DFT results

Crystal, Symmetry, Method, Remark, Result
Ca3PdIn3Ge2, P-62m, DFT-PBEsol, -, volume of the unit cell (Z = 1) 201.5 Å³
Rb3YI6, R-3, TPSSh, -, "volume of the unit cell (hexagonal axes, Z = 3) 1614 Å³; volume per atom 53.81 Å³"
TiW4B6, Cmmm, DFT-r2SCAN, -, volume of the unit cell 216.3 Å³; number of formula units Z 2
fcc argon, -, PET-MAD-S 1.6+D3(BJ) (machine-learned potential), -, volume of the unit cell (4 atoms) 148.8 Å³
Ba2Cu2CoO2Se2, I4/mmm, DFT-r2SCAN, doubtful, volume of the unit cell (18 atoms) 331.8 Å³
K2CrSe2, Immm, DFT-r2SCAN, -, volume of the unit cell (Z = 2) 282.2 Å³
Ba2SnTe5, Pnma, r²SCAN+rVV10, -, volume of the unit cell (32 atoms) 1171 Å³; volume per atom 36.58 Å³
CsCl-type strontium oxide, -, B1WC, -, volume of the unit cell (Z = 1) 29.12 Å³
AuCuAl2Se4, I-4, DFT-PBEsol, -, volume of the unit cell 360.0 Å³; number of formula units Z 2
ScTi2B4, Immm, PET-OMAD-S (machine-learned potential), -, volume of the unit cell 141.8 Å³; number of formula units Z 2
ordered Hg0.75Zn0.25Se, I-42m, MS-B86bl, -, volume of the unit cell (16 atoms) 449.4 Å³; volume per atom 28.08 Å³
Ca6HfSe5S3, Fmm2, DFT-PBEsol, -, volume of the unit cell (Z = 4) 1513 Å³